Within HSE06, trigonal cesium sodium plutonium chloride CsNaPuCl6 (P-31c) is found to have a theoretical energy band gap of 3.0 eV.

Within r²SCAN, monoclinic intermetallic Sc4CoRh (C2/c) is found to have a scandium 3d density of states at the Fermi energy per eV per scandium atom of 0.63, a cobalt 3d density of states at the Fermi energy per eV per cobalt atom of 0.22 and a rhodium 4d density of states at the Fermi energy per eV per rhodium atom of 0.21.

Within r²SCAN, orthorhombic scandium manganese carbide ScMn2C2 (Fddd) (remark: metallic, and in good metals electrons carry most of the heat) is found to have a B/G of 2.53, a compressional wave velocity of 7.53 km/s, a shear-wave speed c_s of 3.83 km/s, a mean sound velocity v_m of 4.29 km/s, a Debye temp. of 579 K and a minimum lattice contribution to the thermal conductivity of 1.7 W/mK.

rhombohedral intermetallic BaCa2Mg2In2 (R-3m) was studied in r²SCAN, where its second-order elastic constant C11 equals 69.5 GPa, its second-order elastic constant C12 equals 15.6 GPa, its second-order elastic constant C13 equals 12.0 GPa, its second-order elastic constant C33 equals 43.2 GPa, its second-order elastic constant C44 equals 18.9 GPa and its second-order elastic constant C14 equals -1.2 GPa.

Within r²SCAN, Ti4ZnGa3 (Fmmm) is found to have an optical absorption per unit volume of a small spherical particle in water between 400 and 700 nm of 16 μm²/μm³ and an optical absorption per unit volume of a small spherical particle in water between 700 and 1350 nm of 6.7 μm²/μm³.

Within r²SCAN, tetragonal hafnium molybdenum iron boride Hf2MoFe5B2 (P4/mbm) is found to have a DOS(E_F) (with SOC) of 0.30 per eV per atom.

monoclinic K3VO(CO3)(O2)2 (Cm) was studied in HSE06, where its theoretical direct band gap equals 4.25 eV and its bandgap calculated with spin–orbit coupling (SOC) equals 4.18 eV.

Within r2SCAN+rVV10, BaYCuSe3 (Cmcm) is found to have an energy above the convex hull of 0.0 meV per atom, a crystal binding energy relative to isolated atoms of 4.99 eV per atom and a mass density of 5.73 g/cm³.

monoclinic potassium indium plutonium oxide K2InPu3O12 (C2) was studied in r²SCAN, where its Pu–O nearest-neighbor distance equals 1.89 angstrom, its In–O nearest-neighbor distance equals 2.10 angstrom and its K–O nearest-neighbor distance equals 2.91 angstrom.

Within r²SCAN, monoclinic intermetallic VCoRh (Cm) is found to have a theoretical energy band gap of 0.0 eV.

pyrochlore Er2V2O7 was studied in r2SCAN+U, where its hole effective density of states (Nv) at 300 K equals 1.5e+21 per cm³, its energy separation to the next valence band of the same spin equals 0.00 eV and its depth of the opposite-spin valence-band top below the VBM equals 1.25 eV.

rhombohedral actinium technetium oxide Ac6TcO12 (R-3) was studied in HSE06, where its largest sphere-integrated Tc moment magnitude equals 0.58 μ_B.